Task: estimate the r2SCAN+rVV10 result for cerussite (lead carbonate) (space group Pnma).
Answer: magnetic moment 0.00 μB/formula unit

Task: estimate the PBEsol+SOC result for the strontium rhenium fluoride SrReF6 (space group R-3m) (remark: another spin order may be lower).
Answer: magnetic moment 2.89 μB/formula unit

Q: What does r²SCAN give for CaTi11B24 (space group R-3m)?
A: The magnetic moment is 0.00 μB/formula unit.

Task: estimate the r²SCAN result for intermetallic MgNi2Be3 (space group P6/mmm).
Answer: magnetic moment 0.00 μB/formula unit

Task: estimate the r²SCAN result for intermetallic ThRuBi (space group F-43m).
Answer: magnetic moment 0.8 μB/formula unit

Q: What does r²SCAN give for intermetallic PrPt3In2 (space group Pnma) (remark: 4f moments left out)?
A: The magnetic moment is 0.00 μB/formula unit.

Q: What does r²SCAN give for intermetallic Ta13W3 (space group Amm2)?
A: The magnetic moment is 0.00 μB/formula unit.

Task: estimate the r²SCAN result for intermetallic MnPt6Sn (space group P4/mmm).
Answer: magnetic moment 5.0 μB/formula unit

Q: What does GGA-PBE give for Bi2MnFeO6 (space group R3) (remark: another spin order may be lower)?
A: The magnetic moment is 1.0 μB/formula unit.

Q: What does r²SCAN give for the mercury chromium fluoride HgCrF6 (space group R-3) (remark: other calculations of this phase find no net moment)?
A: The magnetic moment is 2.0 μB/formula unit.

Task: estimate the r²SCAN result for the copper scandium sulfide Cu3ScS3 (space group R-3).
Answer: magnetic moment 0.00 μB/formula unit

Q: What does r2SCAN+rVV10 give for V2O5 (space group Pnma)?
A: The magnetic moment is 0.00 μB/formula unit.